First-principles data

compound & space group & system & method & remark & result \\
\hline
ordered Mg$_{0.125}$Zn$_{0.875}$O & P3m1, No. 156 & $\mathrm{Al_{Zn}}$, Wyck. 3d, x/a = 0.83, y/b = 0.17, z/c = 0.5 & r²SCAN with HSE06 band edges & further charges may be stable & transition level above valence band (+1/0) 2.77 eV; transition level below conduction band (+1/0) 0.04 eV \\
ZnO & - & $\mathrm{Ga_{Zn}}$–$\mathrm{H_{i}}$ complex & r2SCAN & at or just beyond a band edge in HSE06 & transition level above valence band (+2/0) 1.62 eV \\
zircon-type CeSiO$_4$ & - & $\mathrm{Y_{Ce}}$ & HSE06 & further charges may be stable & transition level above valence band (+1/-1) 0.44 eV; transition level below conduction band (+1/-1) 2.74 eV \\
Al4SnSe7 & Pc & Fe on Al's site, site 2a at 0.5 0.07 0.0 & r²SCAN+rVV10 with HSE06 band edges & further charges may be stable & transition level above valence band (0/-1) 1.38 eV; transition level below conduction band (0/-1) 1.83 eV; transition level above valence band (-1/-2) 2.81 eV; transition level below conduction band (-1/-2) 0.40 eV \\
C-type Sc$_2$O$_3$ & - & $\mathrm{Zr_{Sc}}$–$\mathrm{V_{Sc}}$ complex & r2SCAN & the host may rearrange around Zr_Sc–v_Sc(+2); the host may rearrange around Zr_Sc–v_Sc(+1) & transition level above valence band (+2/+1) 0.02 eV \\
h-GaTe & - & $\mathrm{Sb_{Te}}$ & HSE06 & - & transition level above valence band (0/-1) 0.04 eV; transition level below conduction band (0/-1) 0.86 eV \\
YZnPO & R$\bar{3}$m, No. 166 & zinc-site vanadium & HSE06 & - & transition level above valence band (+1/0) 0.70 eV; transition level below conduction band (+1/0) 1.34 eV; transition level above valence band (0/-1) 1.47 eV; transition level below conduction band (0/-1) 0.58 eV; transition level above valence band (-1/-2) 1.94 eV; transition level below conduction band (-1/-2) 0.10 eV \\
K2NiF4-type Ca$_2$SiO$_4$ & I4/mmm, No. 139 & $\mathrm{O_{i}}$ & r²SCAN with HSE06 band edges & - & transition level above valence band (+1/0) 0.71 eV; transition level below conduction band (+1/0) 5.42 eV; transition level above valence band (0/-1) 3.13 eV; transition level below conduction band (0/-1) 2.99 eV; transition level above valence band (-1/-2) 3.15 eV; transition level below conduction band (-1/-2) 2.97 eV \\
monoclinic HfO$_2$ & - & $\mathrm{H_{i}}$ & HSE06 & - & transition level above valence band (+1/-1) 4.05 eV; transition level below conduction band (+1/-1) 1.63 eV \\
InSe3 & P1 & F on Se's site, site 1a at 0.56 0.9 0.86 & DD-RSH-CAM & - & transition level above valence band (+1/-1) 0.79 eV; transition level below conduction band (+1/-1) 0.79 eV \\
BaAgScS$_3$ & Pnma, No. 62 & $\mathrm{K_{Ba}}$ & r²SCAN with HSE06 band edges & - & transition level above valence band (0/-1) 0.04 eV; transition level below conduction band (0/-1) 1.85 eV \\
alpha-quartz SiO$_2$ & - & $\mathrm{Hf_{Si}}$–$\mathrm{V_{O}}$ complex & HSE06 & - & transition level above valence band (0/-1) 7.07 eV; transition level below conduction band (0/-1) 0.72 eV \\
HoAsO4 & I41/amd & interstitial Ho & HSE06 & 4f levels left out & transition level above valence band (+3/+1) 3.03 eV; transition level below conduction band (+3/+1) 3.04 eV; transition level above valence band (+1/-1) 4.45 eV; transition level below conduction band (+1/-1) 1.62 eV \\
C20H4F10O6 & P21/c & F vacancy, site 4e at 0.1 0.03 0.67 & HSE06 & - & transition level above valence band (+1/0) 0.52 eV; transition level below conduction band (+1/0) 4.14 eV; transition level above valence band (0/-1) 3.33 eV; transition level below conduction band (0/-1) 1.33 eV \\
ordered Hf$_{0.5}$Zr$_{0.5}$O$_2$ & Pc, No. 7 & $\mathrm{Sc_{Hf}}$, atomically ordered alloy & PBE0 & - & transition level above valence band (0/-1) 1.10 eV \\
Ba2MgBi2 & Cmc21 & interstitial Mg & r²SCAN+rVV10 with HSE06 band edges & further charges may be stable & transition level above valence band (+2/+1) 0.82 eV; transition level below conduction band (+2/+1) 0.13 eV \\
Ga$_2$Si$_2$O$_7$ & P2$_1$/c, No. 14 & $\mathrm{Ga_{Si}}$ & HSE06 & further charges may be stable & transition level above valence band (0/-1) 1.48 eV; transition level below conduction band (0/-1) 4.35 eV \\
AgCuCdSiSe4 & I-4 & F on Se's site & DD-RSH-CAM & - & transition level above valence band (+1/0) 1.84 eV; transition level below conduction band (+1/0) 0.01 eV \\
ordered LiTa$_{0.125}$Nb$_{0.875}$O$_3$ & R3, No. 146 & $\mathrm{V_{O}}$, 9b position, fractional coordinates 0.02, 0.67, 0.22 & r²SCAN with HSE06 band edges & further charges may be stable & transition level above valence band (+2/+1) 3.99 eV \\
rock salt SrTe & - & $\mathrm{Li_{Sr}}$ & r²SCAN+rVV10 with HSE06 band edges & further charges may be stable & transition level above valence band (0/-1) 0.31 eV; transition level below conduction band (0/-1) 2.14 eV \\
CaAgScS$_3$ & P2$_1$/m, No. 11 & $\mathrm{N_{S}}$, 2e (0.57, 0.25, 0.37) & r²SCAN with HSE06 band edges & - & transition level above valence band (0/-1) 0.02 eV; transition level below conduction band (0/-1) 1.54 eV \\
Ba$_2$GaGeN & P2$_1$/m, No. 11 & $\mathrm{N_{Ge}}$ & HSE06 & - & transition level above valence band (+1/0) 0.38 eV; transition level below conduction band (+1/0) 0.00 eV \\
a-Si$_{40}$N$_{40}$O$_{20}$ & - & $\mathrm{S_{N}}$, ⟨…⟩ over sites & HSE06 & this method failed its lab check in oxides; a learned potential made the glass & transition level above valence band (+1/0) 3.07 eV; transition level below conduction band (+1/0) 1.61 eV; transition level above valence band (0/-1) 2.37 eV; transition level below conduction band (0/-1) 2.32 eV; transition level above valence band (+1/-1) 2.72 eV; transition level below conduction band (+1/-1) 1.97 eV \\
BaAgSeF & P4/nmm, No. 129 & $\mathrm{Ag_{Ba}}$ & HSE06 & - & transition level above valence band (0/-1) 0.07 eV; transition level below conduction band (0/-1) 2.19 eV \\